Computed values

When Rb₂TiO₃ (rubidium metatitanate) in Cmcm is calculated with r²SCAN shifted to the HSE06 gap, the refractive index at long wavelengths is 1.80, the electronic permittivity is 3.25, the refractive index at 589 nm is 1.83, the birefringence at long wavelengths is 0.060, the birefringence at 589 nm is 0.064 and the Abbe number is 37.
We ran r²SCAN shifted to the HSE06 gap on KLi₃Pa₂S₆ in C2/m and found that its refractive index at long wavelengths is 2.16, its electronic permittivity is 4.66, its refractive index at 589 nm is 2.63, its birefringence at long wavelengths is 0.178, its birefringence at 589 nm is 0.883 and its onset of direct absorption at 1 per μm is 2.05 eV.
We ran r²SCAN+rVV10 shifted to the HSE06 gap on Rb₂GeBr₂Cl₄ in I4/mmm and found that its refractive index at long wavelengths is 1.82, its electronic permittivity is 3.31, its refractive index at 589 nm is 1.87, its birefringence at long wavelengths is 0.056, its birefringence at 589 nm is 0.075 and its onset of direct absorption at 1 per μm is 3.09 eV.
When Pb₂NiTeO₆ in Fm3̄m is calculated with r²SCAN+U shifted to the HSE06 gap, the refractive index at long wavelengths is 2.29, the electronic permittivity is 5.24, the refractive index at 589 nm is 2.36, the Abbe number is 25, the onset of direct absorption at 1 per μm is 4.29 eV and the computed onset above band gap is 0.80 eV.
We ran r²SCAN+U shifted to the HSE06 gap on CuGaCrO4 in P4122 and found that its refractive index at long wavelengths is 2.04, its electronic permittivity is 4.15, its refractive index at 589 nm is 2.09, its birefringence at long wavelengths is 0.130, its birefringence at 589 nm is 0.157 and its Abbe number is 26.
We ran r²SCAN shifted to the HSE06 gap on HgNb₂O₆ in C2/m and found that its refractive index at long wavelengths is 2.15, its electronic permittivity is 4.62, its refractive index at 589 nm is 2.21, its birefringence at long wavelengths is 0.183, its birefringence at 589 nm is 0.199 and its Abbe number is 27.
When Hg₂SiF₆ in P1̄ is calculated with r²SCAN+rVV10 shifted to the HSE06 gap, the refractive index at long wavelengths is 1.77, the electronic permittivity is 3.15, the refractive index at 589 nm is 1.83, the birefringence at long wavelengths is 0.295, the birefringence at 589 nm is 0.368 and the Abbe number is 19.
When C10H13ClN4O in Cc is calculated with r²SCAN+rVV10 shifted to the HSE06 gap, the refractive index at long wavelengths is 1.79, the electronic permittivity is 3.21, the refractive index at 589 nm is 1.85, the birefringence at long wavelengths is 0.145, the birefringence at 589 nm is 0.164 and the Abbe number is 18.
When ZnScInS₃ in Cmcm is calculated with r²SCAN shifted to the HSE06 gap, the refractive index at long wavelengths is 2.68, the electronic permittivity is 7.19, the refractive index at 589 nm is 2.93, the birefringence at long wavelengths is 0.027, the birefringence at 589 nm is 0.048 and the onset of direct absorption at 1 per μm is 2.64 eV.
We ran r²SCAN+U shifted to the HSE06 gap on Sr₄Fe₂WMoO₁₂ in P1̄ and found that its refractive index at long wavelengths is 2.54, its electronic permittivity is 6.46, its refractive index at 589 nm is 1.50, its birefringence at long wavelengths is 0.137, its birefringence at 589 nm is 1.273 and its onset of direct absorption at 1 per μm is 0.86 eV.
We ran r²SCAN shifted to the HSE06 gap on Li5PaSe5 in C2/m and found that its refractive index at long wavelengths is 2.36, its electronic permittivity is 5.56, its refractive index at 589 nm is 2.65, its birefringence at long wavelengths is 0.034, its birefringence at 589 nm is 0.164 and its onset of direct absorption at 1 per μm is 2.46 eV.
We ran r²SCAN+rVV10 shifted to the HSE06 gap on Zn₄MnTe₅ in I4̄ and found that its refractive index at long wavelengths is 2.69, its electronic permittivity is 7.26, its refractive index at 589 nm is 2.97, its birefringence at long wavelengths is 0.001, its birefringence at 589 nm is 0.002 and its onset of direct absorption at 1 per μm is 2.57 eV.
We ran r²SCAN+rVV10 shifted to the HSE06 gap on SrSnOTe in Pnma and found that its refractive index at long wavelengths is 3.02, its electronic permittivity is 9.10, its refractive index at 589 nm is 3.91, its birefringence at long wavelengths is 0.773, its birefringence at 589 nm is 1.928 and its onset of direct absorption at 1 per μm is 1.90 eV.
We ran r²SCAN+rVV10 shifted to the HSE06 gap on C₂HCuN₄O₂ in P2₁2₁2₁ and found that its refractive index at long wavelengths is 2.13, its electronic permittivity is 4.55, its refractive index at 589 nm is 3.36, its birefringence at long wavelengths is 0.286, its birefringence at 589 nm is 0.862 and its onset of direct absorption at 1 per μm is 2.01 eV.
When CrS₂IO₈ in C2/m is calculated with r²SCAN+U shifted to the HSE06 gap, the refractive index at long wavelengths is 1.74, the electronic permittivity is 3.04, the refractive index at 589 nm is 1.78, the birefringence at long wavelengths is 0.201, the birefringence at 589 nm is 0.230 and the Abbe number is 22.
We ran r²SCAN+U shifted to the HSE06 gap on Na3MnCr2O6 in C2/m and found that its refractive index at long wavelengths is 1.97, its electronic permittivity is 3.87, its refractive index at 589 nm is 2.02, its birefringence at long wavelengths is 0.220, its birefringence at 589 nm is 0.255 and its Abbe number is 22.
We ran r²SCAN+rVV10 shifted to the HSE06 gap on Cs₂HgBrCl₃ in Immm and found that its refractive index at long wavelengths is 1.82, its electronic permittivity is 3.31, its refractive index at 589 nm is 1.89, its birefringence at long wavelengths is 0.068, its birefringence at 589 nm is 0.099 and its onset of direct absorption at 1 per μm is 3.56 eV.
When Ba₃SrSi₈O₈N₈ in P1 is calculated with r²SCAN shifted to the HSE06 gap, the refractive index at long wavelengths is 1.82, the electronic permittivity is 3.32, the refractive index at 589 nm is 1.84, the birefringence at long wavelengths is 0.032, the birefringence at 589 nm is 0.034 and the Abbe number is 54.
When BaAmO₃ (barium americate) in Imma is calculated with r²SCAN shifted to the HSE06 gap, the refractive index at long wavelengths is 2.38, the electronic permittivity is 5.68, the refractive index at 589 nm is 2.75, the birefringence at long wavelengths is 0.258, the birefringence at 589 nm is 0.487 and the onset of direct absorption at 1 per μm is 2.36 eV.
We ran r²SCAN+rVV10 shifted to the HSE06 gap on KCdBr₂Cl in P2₁/m and found that its refractive index at long wavelengths is 1.81, its electronic permittivity is 3.28, its refractive index at 589 nm is 1.85, its birefringence at long wavelengths is 0.035, its birefringence at 589 nm is 0.039 and its Abbe number is 29.
We ran r²SCAN+rVV10 shifted to the HSE06 gap on RbBiSeS in R3m and found that its refractive index at long wavelengths is 2.82, its electronic permittivity is 7.95, its refractive index at 589 nm is 3.22, its birefringence at long wavelengths is 0.275, its birefringence at 589 nm is 0.462 and its onset of direct absorption at 1 per μm is 2.46 eV.
We ran r²SCAN+U shifted to the HSE06 gap on BaCo₂(PO₄)₂ in P2₁/c and found that its refractive index at long wavelengths is 1.65, its electronic permittivity is 2.71, its refractive index at 589 nm is 1.66, its birefringence at long wavelengths is 0.019, its birefringence at 589 nm is 0.020 and its Abbe number is 57.
When C20H28Br2N8 in P-1 is calculated with r²SCAN+rVV10 shifted to the HSE06 gap, the refractive index at long wavelengths is 1.77, the electronic permittivity is 3.12, the refractive index at 589 nm is 1.81, the birefringence at long wavelengths is 0.342, the birefringence at 589 nm is 0.404 and the Abbe number is 20.
We ran r²SCAN shifted to the HSE06 gap on Ba₂CaIrO₆ in Fm3̄m and found that its refractive index at long wavelengths is 2.35, its electronic permittivity is 5.52, its refractive index at 589 nm is 2.81, its onset of direct absorption at 1 per μm is 2.26 eV, its computed onset above band gap is 0.56 eV and its onset of direct absorption at 10 per μm is 2.35 eV.